SnBiP2 in R-3m, #166
functional: r2SCAN
second-order elastic constant C11: 126 GPa
second-order elastic constant C12: 47.1 GPa
second-order elastic constant C13: 57.6 GPa
second-order elastic constant C33: 124 GPa
second-order elastic constant C44: 55.2 GPa
second-order elastic constant C14: 15.9 GPa

LaAgAu in Pmma, #51
functional: r2SCAN
second-order elastic constant C44: 16.4 GPa
second-order elastic constant C55: 11.7 GPa
second-order elastic constant C66: 21.1 GPa

beta-TiBr3
functional: r²SCAN+U+rVV10
second-order elastic constant C11: 24.1 GPa
second-order elastic constant C12: 5.8 GPa
second-order elastic constant C13: 4.2 GPa
second-order elastic constant C33: 66.5 GPa
second-order elastic constant C44: 5.1 GPa

SrYAl3O7 in Cmm2
functional: r2SCAN
second-order elastic constant C11: 257 GPa
second-order elastic constant C12: 68.7 GPa
second-order elastic constant C13: 76.1 GPa
second-order elastic constant C22: 208 GPa
second-order elastic constant C23: 60.1 GPa
second-order elastic constant C33: 204 GPa

C10H10CoI in Cmcm, #63
functional: r²SCAN+rVV10
second-order elastic constant C11: 24.8 GPa
second-order elastic constant C12: 4.5 GPa
second-order elastic constant C13: 3.9 GPa
second-order elastic constant C22: 26.9 GPa
second-order elastic constant C23: 5.7 GPa
second-order elastic constant C33: 19.5 GPa

As8Te9 in R-3m, #166
functional: r²SCAN+rVV10
second-order elastic constant C11: 101 GPa
second-order elastic constant C12: 28.0 GPa
second-order elastic constant C13: 23.3 GPa
second-order elastic constant C33: 37.5 GPa
second-order elastic constant C44: 21.8 GPa
second-order elastic constant C14: -11.8 GPa

KCaF3 in Pnma, #62
functional: r2SCAN
second-order elastic constant C11: 87.1 GPa
second-order elastic constant C12: 29.4 GPa
second-order elastic constant C13: 46.0 GPa
second-order elastic constant C22: 93.3 GPa
second-order elastic constant C23: 33.1 GPa
second-order elastic constant C33: 77.5 GPa

SrFeOS in P21/m, #11
functional: r2SCAN
second-order elastic constant C11: 144 GPa
second-order elastic constant C12: 89.1 GPa
second-order elastic constant C13: 21.7 GPa
second-order elastic constant C22: 140 GPa
second-order elastic constant C23: 32.8 GPa
second-order elastic constant C33: 134 GPa